Simulation summary

According to r2SCAN+U, Sr2MnHfO6 (space group C2/m) has a cell volume of 245.4 Å³ and a number of formula units Z of 2.
According to r²SCAN, RuTaCN (space group Amm2) has a cell volume (16 atoms) of 168.3 Å³.
According to PET-OMat-S (machine-learned potential), Ga2Se2Te (space group I41md) has a cell volume of 606.6 Å³ and a number of formula units Z of 4.
According to HSE06+D3(BJ), tantalum diselenide (space group R-3m) has a cell volume (hexagonal axes, 9 atoms) of 186.2 Å³ and a volume per atom of 20.68 Å³.
According to r2SCAN+rVV10, GaP3N6 (space group Pna21) has a cell volume (40 atoms) of 430.8 Å³.
According to GFN1-xTB (tight binding), Ga2AlInAs3Sb (space group Pmm2) has a cell volume of 197.0 Å³ and a number of atoms in the cell of 8.
According to GGA-PBEsol, LaCuSe2 (space group P63/mmc) has a cell volume (8 atoms) of 260.6 Å³ and a volume per atom of 32.58 Å³.
According to MEAM (force field), Ni (space group Fm-3m) has a cell volume (4 atoms) of 43.66 Å³.
At the SevenNet-0 (machine-learned potential) level, ThCr2Si2-type ScCo2Si2 shows a cell volume (Z = 2) of 137.0 Å³.
According to HSE, zinc selenite (space group Pnma) has a cell volume (Z = 4) of 231.6 Å³.
According to r2SCAN+rVV10, CsHgI3 (space group C2/m) has a cell volume (20 atoms) of 907.2 Å³ and a volume per atom of 45.36 Å³.
At the HSE level, ZrSi3C4 (space group P-4m2) shows a cell volume (8 atoms) of 93.33 Å³.
At the HSE level, AlGaSbBi (space group I212121) shows a cell volume (Z = 4) of 488.7 Å³.
According to r2SCAN+rVV10, TiSnO4 (space group Cmmm) has a cell volume of 134.2 Å³, a number of formula units Z of 2 and a volume per atom of 11.18 Å³.
At the MACE-MPA-0 (machine-learned potential) level, AgAuSn8 (space group C222) shows a cell volume of 526.4 Å³ and a number of formula units Z of 2.
According to LAK, lithium aluminum selenide (space group R3m) has a cell volume (hexagonal axes, Z = 3) of 282.6 Å³.